First-principles data

Crystal, Space group, Theory, Result
Ca2CuFe2O7Sr, "P4/mmm, no. 123", r²SCAN+U, mean atomic volume 12.1 Å³ per atom
CmI3, "R-3, no. 148", r²SCAN+rVV10, mean atomic basin volume of curium from Bader analysis 21.3 Å³; average volume of iodine atoms by Bader partitioning 50.8 Å³
hexagonal CdSe(10-10) on top of WS2(0001), -, r²SCAN+rVV10 with HSE06 band edges, Ev(CdSe) - Ev(WS2) -0.60 eV; Ec(CdSe) - Ec(WS2) -0.65 eV
Y2Ni2Al, C2/c, r2SCAN meta-GGA, bulk elastic modulus 94 GPa
lithium hydride Li2H, "R-3m, no. 166", optB86b-vdW, D_calc 0.71 g/cm^3; energy relative to competing phases 47 meV/atom; total density of states (TDOS) at EF 0.19 per eV per atom
Ca2AlRhO6, P21/c, r2SCAN meta-GGA, "volume dependence of the magnetic moment, ∂ln m/∂ln V 0.05; bulk modulus (K) 188 GPa"
CrLi2MnO8P2, "P2_1/m, no. 11", r²SCAN+U, mean atomic volume 10.7 Å³ per atom
thallium iron fluoride TlFe3F9, "Amm2, no. 38", r²SCAN+U shifted to the HSE06 gap, refractive index in the long-wavelength limit 1.66; clamped-ion dielectric permittivity ε(∞) 2.75; real part of the complex refractive index at 589 nm 1.73; long-wavelength Δn 0.052; refractive-index anisotropy at 589 nm 0.099; lowest photon energy with direct absorption coefficient α_dir ≥ 1 μm⁻¹ 1.29 eV